DFT (r2SCAN) predicts that ScFe$_{6}$Ga$_{6}$ (Immm) has a unit cell volume of 363.5 Å³, a number of atoms in the cell of 26 and a volume per atom of 13.98 Å³.